1. Br3Os2Th4 [P-3m1]: r²SCAN+rVV10 unit cell volume 267.6 Å³, number of atoms in the cell 9, volume per atom 29.73 Å³
2. Ca3HfZr2As6 [C2/m]: DFT-r2SCAN unit cell volume 551.5 Å³, number of atoms in the cell 24, volume per atom 22.98 Å³
3. AlCo2Mo [Cmmm]: AM05 unit cell volume 96.72 Å³, number of atoms in the cell 8
4. AsBr6K3 [P2_1/c]: r²SCAN+rVV10 unit-cell volume (Z = 2) 658.4 Å³, volume per atom 32.92 Å³
5. GeHfO8SiZr [I-4]: MACE-MPA-0+D3(BJ) (machine-learned potential) unit cell volume 246.1 Å³, number of formula units Z 2
6. Co2Cu [I4/mcm]: PET-OMat-S (machine-learned potential) unit cell volume 142.1 Å³, number of formula units Z 4
7. ZrNbP2 [R3m]: DFT-HSE06 volume of the conventional unit cell (hexagonal axes) 204.4 Å³, number of formula units Z 3
8. TmNiAs [F-43m]: DFT-r2SCAN unit cell volume (12 atoms) 218.2 Å³
9. BrEu3F4I [I4mm]: r²SCAN+rVV10 unit-cell volume (18 atoms) 375.7 Å³
10. CuS2Sc [P3m1]: DFT-PBEsol unit cell volume (Z = 1) 70.25 Å³, volume per atom 17.56 Å³
11. MgPtO3 [R-3]: DFT-HSE06 volume of the conventional unit cell (hexagonal axes, Z = 6) 320.4 Å³
12. HfN2OZr [I4mm]: DFT-PBEsol (remark: doubtful: it relaxed to a cell whose proportions differ from the given one's by over 8%) cell volume V 172.8 Å³, number of formula units Z 2, volume per atom 17.28 Å³
13. AmCsS4 [P4/nbm]: r²SCAN+rVV10 cell volume V (12 atoms) 310.9 Å³
14. La4Se5S [Pm]: DFT-r2SCAN unit cell volume 301.4 Å³, number of formula units Z 1
15. magnesiochromite (magnesium chromite): BLYP cell volume V 605.4 Å³, number of atoms in the cell 56, volume per atom 10.81 Å³
16. SrNiCuGa [R3m]: BEEF-vdW unit-cell volume (hexagonal axes) 250.2 Å³, number of formula units Z 3, volume per atom 20.85 Å³
17. NbWMo [I4mm]: DFT-r2SCAN unit cell volume (Z = 2) 98.51 Å³, volume per atom 16.42 Å³
18. O8PbSn2Zr [Cmm2]: DFT-PBEsol cell volume 308.1 Å³, number of atoms in the cell 24
19. CdHgSTe [R3m]: PET-MAD-S 1.6 (machine-learned potential) unit cell volume (hexagonal axes) 363.9 Å³, number of formula units Z 3, volume per atom 30.32 Å³
20. BiPPb2S6 [C2/m]: DFT-PBE volume of the unit cell 473.9 Å³, number of formula units Z 2
21. Ca2ZnIrO6 [C2/m]: DFT-r2SCAN volume of the unit cell 232.6 Å³, number of formula units Z 2
22. alpha-domeykite (tricopper arsenide): DFT (LDA) unit cell volume 835.0 Å³, number of atoms in the cell 64, volume per atom 13.05 Å³
23. InCrFBr2 [P4/mmm]: CHGNet 0.3.0 (machine-learned potential) cell volume (5 atoms) 127.9 Å³
24. Ni2HfSb [P63/mmc]: DFT-r2SCAN conventional cell volume (Z = 2) 124.4 Å³